Crystal, Symmetry, System, Theory, Remark, Result
NiPdBa2Sb2, "P-6m2, no. 187", -, PBEsol+DMFT, -, electronic specific-heat coefficient γ 37.212 mJ/(mol K²)
Cu2AgAu2, P4/mbm, -, DFT (r2SCAN), -, formation energy relative to the convex hull 59 meV/atom; cohesive energy 3.50 eV atom⁻¹; Fermi-level density of states 0.30 per eV per atom; bare Sommerfeld coefficient 3.50 mJ/(mol K²); crystal density 13.42 g/cm³; formation enthalpy with spin-orbit coupling -0.008 eV atom⁻¹
Cd4AuRhLa2, "Amm2, no. 38", -, DFT (r2SCAN), -, formation energy relative to the convex hull 0.0 meV/atom; cohesive energy 3.20 eV atom⁻¹; Fermi-level density of states 0.42 per eV per atom; bare Sommerfeld coefficient 7.92 mJ/(mol K²); crystal density 9.02 g/cm³; formation enthalpy with spin-orbit coupling -0.581 eV atom⁻¹
CrNdS3, "Pnma, no. 62", -, DFT (r2SCAN), -, phonon contribution to the entropy (T = 50 K) 9.5 J/(mol K); phonon contribution to the entropy (T = 100 K) 37.0 J/(mol K); phonon contribution to the entropy (T = 200 K) 94.0 J/(mol K); phonon contribution to the entropy (T = 298 K) 136.5 J/(mol K); phonon contribution to the entropy (T = 600 K) 219.0 J/(mol K); phonon contribution to the entropy (T = 1000 K) 281.5 J/(mol K)
Au9In4 with Pt on 4 of 36 Au sites, -, -, DFT (r2SCAN), -, volume change on formation from the elements -6.70 %; formation energy (E_form) -0.204 eV/atom; energy relative to the lowest-energy decomposition products 0.024 eV/atom
Ti2MgO4, "Imma, no. 74", -, r2SCAN+U, -, Cv(50 K) 9.8 J/(mol K); Cv(100 K) 41.3 J/(mol K); Cv(200 K) 100.8 J/(mol K); Cv(298 K) 132.3 J/(mol K); Cv(600 K) 161.7 J/(mol K); Cv(1000 K) 170.1 J/(mol K)
NiFe2Mn, "I4/mmm, no. 139", +1% biaxial strain parallel to (001), PBEsol+DMFT, -, electronic specific-heat coefficient γ 59.72 mJ/(mol K²)
CaB4O6F2, "P-1, no. 2", -, DFT (r2SCAN), -, phonon contribution to the entropy (T = 50 K) 16 J/(mol K); phonon contribution to the entropy (T = 100 K) 51 J/(mol K); phonon contribution to the entropy (T = 200 K) 121 J/(mol K); phonon contribution to the entropy (T = 298 K) 182 J/(mol K); phonon contribution to the entropy (T = 600 K) 338 J/(mol K); phonon contribution to the entropy (T = 1000 K) 481 J/(mol K)
Na3Cr3TaSe8, R-3m, -, DFT (r2SCAN), -, formation energy relative to the convex hull 40 meV/atom; cohesive energy 3.82 eV atom⁻¹; Fermi-level density of states 0.17 per eV per atom; bare Sommerfeld coefficient 5.9 mJ/(mol K²); crystal density 5.17 g/cm³; formation enthalpy with spin-orbit coupling -1.032 eV atom⁻¹
NiRhSi2, "P4mm, no. 99", -, PBEsol+DMFT, -, electronic specific-heat coefficient γ 2.876 mJ/(mol K²)
RuCoMnGe, "F-43m, no. 216", -, DFT (r2SCAN), -, formation energy relative to the convex hull 58 meV/atom; cohesive energy 4.79 eV atom⁻¹; Fermi-level density of states 0.34 per eV per atom; bare Sommerfeld coefficient 3.24 mJ/(mol K²); crystal density 9.36 g/cm³
Y2C2Se, "C2/c, no. 15", -, DFT (r2SCAN), -, formation energy relative to the convex hull 33 meV/atom; cohesive energy 6.31 eV atom⁻¹; Fermi-level density of states 0.25 per eV per atom; bare Sommerfeld coefficient 3.00 mJ/(mol K²); crystal density 5.10 g/cm³
Bi4Zn2Cu2Sr3, "P-3m1, no. 164", -, r2SCAN+rVV10, -, formation energy relative to the convex hull 82 meV/atom; cohesive energy 3.05 eV atom⁻¹; Fermi-level density of states 0.02 per eV per atom; bare Sommerfeld coefficient 0.6 mJ/(mol K²); crystal density 7.36 g/cm³; formation enthalpy with spin-orbit coupling -0.511 eV atom⁻¹
SnRh4Sr2Sb3, "P-4m2, no. 115", -, DFT (r2SCAN), -, formation energy relative to the convex hull 0.0 meV/atom; cohesive energy 4.40 eV atom⁻¹; Fermi-level density of states 0.55 per eV per atom; bare Sommerfeld coefficient 13.0 mJ/(mol K²); crystal density 8.07 g/cm³; formation enthalpy with spin-orbit coupling -0.766 eV atom⁻¹
Ga7ZnAg4, "P-3m1, no. 164", -, DFT (r2SCAN), -, formation energy relative to the convex hull 65 meV/atom; cohesive energy 2.69 eV atom⁻¹; Fermi-level density of states 0.29 per eV per atom; bare Sommerfeld coefficient 8.3 mJ/(mol K²); crystal density 8.04 g/cm³
Ga3Ba, "P6_3/mmc, no. 194", -, DFT (r2SCAN), -, formation energy relative to the convex hull 101 meV/atom; cohesive energy 3.07 eV atom⁻¹; Fermi-level density of states 0.62 per eV per atom; bare Sommerfeld coefficient 5.88 mJ/(mol K²); crystal density 5.52 g/cm³
Co5Ti4Mg, "P4/mmm, no. 123", -, PBEsol+DMFT, -, electronic specific-heat coefficient γ 37.00 mJ/(mol K²)
Zn4Pt3Ni, "I4/mmm, no. 139", -, DFT (r2SCAN), -, formation energy relative to the convex hull 10 meV/atom; cohesive energy 3.98 eV atom⁻¹; Fermi-level density of states 0.23 per eV per atom; bare Sommerfeld coefficient 4.24 mJ/(mol K²); crystal density 13.83 g/cm³; formation enthalpy with spin-orbit coupling -0.509 eV atom⁻¹
CuSeS, "P2_13, no. 198", -, DFT (r2SCAN), -, formation energy relative to the convex hull 58 meV/atom; cohesive energy 3.26 eV atom⁻¹; Fermi-level density of states 0.53 per eV per atom; bare Sommerfeld coefficient 3.78 mJ/(mol K²); crystal density 5.47 g/cm³
BaCu2P2, I4/mmm, -, DFT (r2SCAN), -, formation energy relative to the convex hull 23 meV/atom; cohesive energy 3.96 eV atom⁻¹; Fermi-level density of states 0.50 per eV per atom; bare Sommerfeld coefficient 5.90 mJ/(mol K²); crystal density 5.63 g/cm³
CoMg4, "Ibam, no. 72", -, PBEsol+DMFT, -, electronic specific-heat coefficient γ 28.335 mJ/(mol K²)
Co2La2Ge2N, "C2/m, no. 12", -, PBEsol+DMFT, -, electronic specific-heat coefficient γ 22.400 mJ/(mol K²)
"nickel-calcium-tungsten-phosphorus glass (67 at.% Ni, 16 at.% Ca, 5 at.% W and 12 at.% P)", -, -, DFT (r2SCAN), a learned potential made the glass, DOS(EF) 0.74 per eV per atom; γ_band 2.0 ×10⁻⁴ k_B/K per atom
"amorphous germanium-antimony-tellurium-selenium (11 at.% Ge, 43 at.% Sb, 21 at.% Te and 25 at.% Se)", -, -, r2SCAN+rVV10, a learned potential made the glass, vibrational entropy at 300 K 5.58 k_B per atom; ZPVE 20.4 meV/atom
Co2Pt3Mo3, "Pmm2, no. 25", +4.5% [001]/[100] shear strain, PBEsol+DMFT, -, electronic specific-heat coefficient γ 45.664 mJ/(mol K²)
W2FeLi2O8, "P-1, no. 2", -, harmonic phonons in HSE06 (with PBEsol+U's Born charges), -, "lattice vibrational entropy at 298 K from HSE06 harmonic phonons 239 J/(mol K); lattice heat capacity at 298 K from HSE06 harmonic phonons 239 J/(mol K); first phononic band gap edge ratio ω_top/ω_bottom from HSE06 (1 when there is no gap) 1.04; highest Γ-point phonon frequency without LO-TO splitting (HSE06) 933 cm^-1; largest imaginary phonon frequency (HSE06, given as negative, 0 if none) 0 cm^-1; HSE06 frequency of the softest zone-centre optic mode (negative when imaginary) 108 cm^-1"
AlPSe, C2/m, -, r2SCAN+rVV10, -, phonon contribution to the entropy (T = 50 K) 10.5 J/(mol K); phonon contribution to the entropy (T = 100 K) 28.5 J/(mol K); phonon contribution to the entropy (T = 200 K) 60.9 J/(mol K); phonon contribution to the entropy (T = 298 K) 85.8 J/(mol K); phonon contribution to the entropy (T = 600 K) 134.4 J/(mol K); phonon contribution to the entropy (T = 1000 K) 171.6 J/(mol K)
CaSc2O4 (calcium scandium oxide), "Pnma, no. 62", -, "r2SCAN, harmonic", -, "upper-to-lower edge frequency ratio of the lowest phonon band gap (r2SCAN, 1 if no gap) 1; zero-point energy (r2SCAN) 64.9 meV/atom; harmonic vibrational entropy at 298 K from r2SCAN 121.1 J/(mol K)"
Ca3MgFe2C6O18, "P-1, no. 2", -, r2SCAN+U, -, Cv(50 K) 72 J/(mol K); Cv(100 K) 213 J/(mol K); Cv(200 K) 378 J/(mol K); Cv(298 K) 468 J/(mol K); Cv(600 K) 618 J/(mol K); Cv(1000 K) 690 J/(mol K)
ZrLaAs, "I4/mmm, no. 139", -, DFT (r2SCAN), -, formation energy relative to the convex hull 93 meV/atom; cohesive energy 5.30 eV atom⁻¹; Fermi-level density of states 0.55 per eV per atom; bare Sommerfeld coefficient 3.90 mJ/(mol K²); crystal density 6.77 g/cm³
Ir2CuO6, "P4_2/mnm, no. 136", -, DFT (r2SCAN), -, formation energy relative to the convex hull 0.0 meV/atom; cohesive energy 4.75 eV atom⁻¹; Fermi-level density of states 0.47 per eV per atom; bare Sommerfeld coefficient 9.99 mJ/(mol K²); crystal density 9.70 g/cm³; formation enthalpy with spin-orbit coupling -0.864 eV atom⁻¹
BaAlGe, P213, -, DFT (r2SCAN), -, formation energy relative to the convex hull 84 meV/atom; cohesive energy 3.66 eV atom⁻¹; Fermi-level density of states 0.17 per eV per atom; bare Sommerfeld coefficient 1.20 mJ/(mol K²); crystal density 4.55 g/cm³